First-principles data

With r2SCAN and r2SCAN+rVV10, we obtain for SrAgSbSe3 [P21/m] a low-frequency dielectric constant of 107.0.